[GGA-PBEsol] GdY2Zn6Al6 in Fmmm (remark: another spin order may be lower): magnetic moment per formula unit = 7.06 μB
[HSE] F6 Mo1 Rb1 in R-3 (remark: another spin order may be lower): magnetic moment per formula unit = 1.00 μB
[r²SCAN+rVV10] thallium(I) orthoborate in P63/m: magnetic moment per formula unit = 0.00 μB
[r²SCAN+D4] anorpiment (As2S3) in P-1: magnetic moment per formula unit = 0.00 μB
[r²SCAN+rVV10] S3 Te2 in P1: magnetic moment per formula unit = 0.00 μB
[GGA-PBEsol] FeCu3C6N6 in P-31m (remark: another spin order may be lower): magnetic moment per formula unit = 1.00 μB
[r²SCAN+rVV10] Co1 Ru3 V4 in Im-3m (remark: another spin order may be lower): magnetic moment per formula unit = 4.19 μB
[GGA-PBEsol] LiCdSb in F-43m: magnetic moment per formula unit = 0.00 μB
[GGA-PBE] Au2 Sn1 Y1 in Fm-3m: magnetic moment per formula unit = 0.00 μB
[GGA-PBE] Cu1 Mg1 O8 W2 in P2 (remark: another spin order may be lower): magnetic moment per formula unit = 1.00 μB
[r²SCAN] CsNi20N4 in P4/mmm (remark: the magnetic order is undecided): magnetic moment per formula unit = 8.53 μB
[GGA-PBEsol] iron chromium sulfide in Fd-3m: magnetic moment per formula unit = 2.03 μB
[r²SCAN] CsAu3Si2 in P6/mmm: magnetic moment per formula unit = 0.00 μB
[r²SCAN+rVV10] Bi2 Ir1 Te5 in P21/m: magnetic moment per formula unit = 0.00 μB
[r²SCAN] In1 Nd4 Ni4 in Immm (remark: 4f moments left out): magnetic moment per formula unit = 0.00 μB
[r²SCAN] Mn3 Ni5 in Cmmm: magnetic moment per formula unit = 5.90 μB
[r²SCAN] C2 W3 in R-3c: magnetic moment per formula unit = 0.00 μB
[r²SCAN+rVV10] Ag1 Cs1 In4 in P4/nmm: magnetic moment per formula unit = 0.00 μB
[r²SCAN] Ga4 Mn2 Sc1 in I4/mmm (remark: other calculations of this phase find no net moment): magnetic moment per formula unit = 5.68 μB
[r²SCAN] Co2 Fe1 Pd2 in I4/mmm: magnetic moment per formula unit = 7.7 μB
[r²SCAN] Lu2 Mn1 Mo2 O12 in Pbcn (remark: the magnetic order is undecided): magnetic moment per formula unit = 1.00 μB
[OFR2] Ni2Au in P-3m1 (remark: another spin order may be lower): magnetic moment per formula unit = 1.26 μB
[r²SCAN] As1 Sc2 Se1 in I41/amd: magnetic moment per formula unit = 0.00 μB
[r²SCAN] Hf15 O32 Pd1 in C2: magnetic moment per formula unit = 0.00 μB